Q: What does PBE give for triclinic SnGeSb4S8 (space group P1)?
A: The cell volume V is 410.5 Å³ and the number of atoms in the cell is 14.

Q: What does r2SCAN+rVV10 give for foordite tin niobate?
A: The cell volume V (Z = 4) is 462.6 Å³ and the volume per atom is 12.85 Å³.

Task: estimate the r2SCAN result for orthorhombic Ba3Si4 (space group Immm).
Answer: unit cell volume 399.4 Å³, number of formula units Z 2 and volume per atom 28.53 Å³

Task: estimate the MACE-MPA-0 (machine-learned potential) result for hexagonal BiSnNi2 (space group P-6m2).
Answer: unit cell volume 75.08 Å³ and number of atoms in the cell 4

Task: estimate the MACE-MPA-0 (machine-learned potential) result for tetragonal ReMoS6 (space group P4/m).
Answer: cell volume (Z = 1) 168.1 Å³

Q: What does r2SCAN give for orthorhombic InMgBr3 (space group Pnma)?
A: The cell volume is 587.8 Å³ and the number of formula units Z is 4.

Q: What does r2SCAN give for rhombohedral CsHSe (space group R3m)?
A: The unit cell volume (hexagonal axes) is 308.1 Å³ and the number of atoms in the cell is 9.

Task: estimate the r2SCAN result for Cd2Pb2SeTe3 (space group Amm2).
Answer: conventional cell volume 630.3 Å³, number of formula units Z 2 and volume per atom 39.39 Å³

Task: estimate the r2SCAN result for rhombohedral Rh2Y3 (space group R-3).
Answer: unit cell volume (hexagonal axes) 1051 Å³ and number of formula units Z 9

Q: What does N12 give for cubic SnAuZr6 (space group Pm-3)?
A: The volume of the unit cell is 168.3 Å³ and the number of formula units Z is 1.

Q: What does MS2 give for rhombohedral AlInSc3N5 (space group R3m)?
A: The cell volume V (hexagonal axes) is 331.4 Å³ and the number of formula units Z is 3.

Q: What does MS0 give for rhombohedral Au3Rb2CsP2 (space group R-3m)?
A: The cell volume V (hexagonal axes, Z = 3) is 726.9 Å³.